With r2SCAN, we obtain for LaScNi2P2 in P-3m1 a stiffness matrix element C11 of 243 GPa, a stiffness matrix element C12 of 92.7 GPa, a stiffness matrix element C13 of 91.3 GPa, a stiffness matrix element C33 of 148 GPa, a stiffness matrix element C44 of 62.7 GPa and a stiffness matrix element C14 of 10.6 GPa.

Calculations on Se3S2 in Cc with r2SCAN+rVV10 yield a stiffness matrix element C46 of 2.1 GPa.

With r2SCAN, we obtain for MnRh2Zn6 in C2/m a stiffness matrix element C11 of 162 GPa, a stiffness matrix element C12 of 113 GPa, a stiffness matrix element C13 of 107 GPa, a stiffness matrix element C22 of 166 GPa, a stiffness matrix element C23 of 123 GPa and a stiffness matrix element C33 of 169 GPa.

Calculations on Ca4In3Si in Pmm2 with r2SCAN yield a stiffness matrix element C11 of 59.6 GPa, a stiffness matrix element C12 of 35.9 GPa, a stiffness matrix element C13 of 30.8 GPa, a stiffness matrix element C22 of 49.6 GPa, a stiffness matrix element C23 of 17.6 GPa and a stiffness matrix element C33 of 82.4 GPa.

Calculations on Ti2Co7 in Fmmm with r2SCAN yield a stiffness matrix element C44 of 78.8 GPa, a stiffness matrix element C55 of 45.1 GPa and a stiffness matrix element C66 of 83.6 GPa.

Calculations on BaAg(SeO3)2 in C2/c with r2SCAN yield a stiffness matrix element C46 of 8.9 GPa.

With r2SCAN, we obtain for NiCu2Zn in Pmm2 a stiffness matrix element C11 of 268 GPa, a stiffness matrix element C12 of 145 GPa, a stiffness matrix element C13 of 77.9 GPa, a stiffness matrix element C22 of 206 GPa, a stiffness matrix element C23 of 145 GPa and a stiffness matrix element C33 of 275 GPa.

With r2SCAN, we obtain for LiCdGaF6 in P-31c a stiffness matrix element C11 of 124 GPa, a stiffness matrix element C12 of 56.1 GPa, a stiffness matrix element C13 of 62.9 GPa, a stiffness matrix element C33 of 109 GPa, a stiffness matrix element C44 of 45.3 GPa and a stiffness matrix element C15 of 14.4 GPa.

Calculations on ScPdGa in P-62m with r2SCAN yield a stiffness matrix element C11 of 192 GPa, a stiffness matrix element C12 of 89.4 GPa, a stiffness matrix element C13 of 103 GPa, a stiffness matrix element C33 of 118 GPa and a stiffness matrix element C44 of 44.4 GPa.

With r2SCAN, we obtain for Cs3Mn2H9 in P63/mmc a stiffness matrix element C11 of 22.3 GPa, a stiffness matrix element C12 of 10.7 GPa, a stiffness matrix element C13 of 6.2 GPa, a stiffness matrix element C33 of 23.3 GPa and a stiffness matrix element C44 of 6.4 GPa.

Calculations on K4Bi2O5 in P-1 with r2SCAN yield a stiffness matrix element C45 of -1.2 GPa, a stiffness matrix element C46 of 0.0 GPa and a stiffness matrix element C56 of -0.2 GPa.

With r2SCAN+rVV10, we obtain for C27H29NO6S in P1 a stiffness matrix element C44 of 5.4 GPa, a stiffness matrix element C55 of 6.1 GPa, a stiffness matrix element C66 of 4.9 GPa, a stiffness matrix element C14 of 0.6 GPa, a stiffness matrix element C15 of -0.9 GPa and a stiffness matrix element C16 of 0.9 GPa.